Pd3Pt2Zn (Cmmm, #65) by r²SCAN -> interband contribution to ε_2 at 0.5 eV 120, interband contribution to ε_2 at 0.75 eV 83, interband contribution to ε_2 at 1 eV 53, interband contribution to ε_2 at 1.25 eV 40, interband contribution to ε_2 at 1.5 eV 31, interband contribution to ε_2 at 2 eV 18
NbVCu8 (Cmmm) by r²SCAN (remark: without LO-TO splitting) -> highest optical phonon frequency at Γ 292 cm-1
Mg2GeBr6 (P-31m) by r2SCAN+rVV10 -> atomic volume 27.5 Å³ per atom
La3CuGeS7 (P63, #173), La_Cu center, in the growth that favours it most by r2SCAN with HSE06 band edges -> energy of defect formation with the Fermi level at the gap centre 2.59 eV